DFT results

crystal	space group	case	method	result
BAlN2	Pca21	+3% biaxial strain in the (001) plane, other dimensions held	LDA	calculated lowest direct band-gap energy E_dir 4.141 eV
Sb4SeTe5	P2/m	-	r2SCAN+rVV10	calculated lowest direct band-gap energy E_dir 0.176 eV
KNa3S2	P-4m2	-	HSE06	calculated lowest direct band-gap energy E_dir 3.410 eV
AlB3GaN5	R3m	-	HSE06	calculated lowest direct band-gap energy E_dir 4.846 eV
Al2GaIn3Sb6	Pmm2	-	HSE06	calculated lowest direct band-gap energy E_dir 0.865 eV; hole effective mass (harmonic mean over directions) 0.110 m0
Ca6N6OW2	R-3	under 6 GPa	HSE06	calculated lowest direct band-gap energy E_dir 2.407 eV; optical transition energy (median) 6.342 eV
Al4AsNP2	Pmm2	-1% [001] uniaxial strain	HISS+SOC	calculated lowest direct band-gap energy E_dir 1.936 eV
GeNH6F	R3m	-	vdW-DF3-opt1	calculated lowest direct band-gap energy E_dir 4.733 eV
As2In4NP	Cm	under 2 GPa	r2SCANh	calculated lowest direct band-gap energy E_dir 0.199 eV
AsK4MgP	R3m	-	HSE06@PBE	calculated lowest direct band-gap energy E_dir 1.184 eV
MgTe2Zn	R3m	-	PBEsol	calculated lowest direct band-gap energy E_dir 1.297 eV
HgCN2	P21/c	at 2 GPa	HSE06	calculated lowest direct band-gap energy E_dir 3.223 eV